Calculated properties

r²SCAN run on tetragonal GeK2O4Sr [I-4, No. 82] finished: effective mass of conduction electrons within the a–b plane = 0.45 m₀, effective electron mass in the c direction = 0.43 m₀
r²SCAN run on rhombohedral C2Sb2TaTi2 [R-3m, No. 166] finished: incompressibility = 57 GPa
r²SCAN run on tetragonal BFe2Ni [I-4, No. 82] finished: partial DOS of Fe 3d states at E_F per eV and Fe atom = 0.67, partial DOS of Ni 3d states at E_F per eV and Ni atom = 0.64, partial DOS of B 2p states at E_F per eV and B atom = 0.20
r²SCAN run on Y3CuN [Cmcm] finished: modulus of rigidity (G) = 38.0 GPa, E-modulus = 99.0 GPa, transverse contraction ratio = 0.30, mass per unit volume = 5.50 g/cm3, modulus of hydrostatic compression = 82.3 GPa, A_U = 0.55